Formula & Symmetry & Functional & Result \\
\hline
Sr2AgO2Cl & R-3m & GGA-PBEsol & cell volume V (hexagonal axes) 390.8 Å³; number of atoms in the cell 18 \\
AlMnAg2Se4 & I-4 & r2SCAN+rVV10 & volume of the unit cell (Z = 2) 392.6 Å³ \\